crystal, space group, functional, theoretical VBM–CBM gap [eV]
monoclinic TaVTe3, C2/m, HSE06, 0.14
orthorhombic Ca2PF, Pmmn, HSE06, 1.89